DFT (r2SCAN) run on AgPS4Zn (I-4) finished: V_zz at the Ag nucleus = 2.82 ×10²¹ V/m², asymmetry parameter η of the Ag EFG tensor = 0.00, V_zz at the Zn nucleus = 0.175 ×10²¹ V/m², asymmetry parameter η of the Zn EFG tensor = 0.00, absolute value of the nuclear quadrupole coupling constant of zinc = 0.516 MHz, max. NQR freq. (Zn) = 0.155 MHz
MACE-MPA-0+D3(BJ) (machine-learned potential) run on Ba2ORbSb (P4/mmm) finished: bulk modulus B_0 = 40 GPa
DFT-PBEsol run on MgRu5Y6 (C2/m), Fe substituting for Ru (site 3 of 3), 1 in 10 finished: substitutional energy = 1.10 eV
r2SCAN shifted to the HSE06 gap + SOC run on SrTe2Tl2 (R-3m) finished: RI at 589 nm (polarization ⊥ c) = 3.89, refractive index for 589 nm light polarised parallel to the c-axis = 3.64
hybrid DFT (HSE06) run on Tl2MnSnSe4 (I-42m) finished: calculated direct band gap = 1.04 eV
r2SCAN+rVV10 run on η′-Cu6Sn5(110) on an orthorhombic InI(111) substrate (remark: this method failed a lab check: work of separation) finished: work of separation = 0.60 J m-2
DFT (r2SCAN) run on Sr4Ga2O7 (P21/c) finished: energy above the convex hull = 0.0 meV atom⁻¹, cohesive energy = 5.23 eV per atom, ρ_calc = 4.99 g/cm³
DFT (r2SCAN) run on PdPtZn4(100) slab (C2/m), 8.1 Å film finished: surface energy per unit area = 1.03 J m-2